Simulation summary

| Formula | System | Theory | Remark | Vertical transition level (0 → +1) relative to the valence band maximum [eV] | 0 → +1 charge transition level below the conduction band bottom, atoms fixed in the relaxed structure of charge state 0 [eV] | Vertical transition level (-1 → 0) relative to the valence band maximum [eV] | -1 → 0 charge transition level below the conduction band bottom, atoms fixed in the relaxed structure of charge state -1 [eV] | Vertical transition level (-1 → -2) relative to the valence band maximum [eV] | -1 → -2 charge transition level below the conduction band bottom, atoms fixed in the relaxed structure of charge state -1 [eV] |
|---|---|---|---|---|---|---|---|---|---|
| amorphous ZrSiO4 | C on O's site, mean over sites | DFT-HSE06 | this method missed its lab check; a learned potential made the glass | 1.58 | 3.99 | 1.78 | 3.78 | 5.09 | 0.48 |